Hf2K2MnSe6 [C2/m]
functional: r2SCAN+rVV10
potassium electric field gradient (Vzz): -1.86 ×10²¹ V/m²
electric field gradient asymmetry η at the potassium nucleus: 0.09
abs(CQ) for K: 2.71 MHz
highest ν_NQR(K): 1.36 MHz
manganese electric field gradient (Vzz): 0.192 ×10²¹ V/m²
electric field gradient asymmetry η at the manganese nucleus: 0.32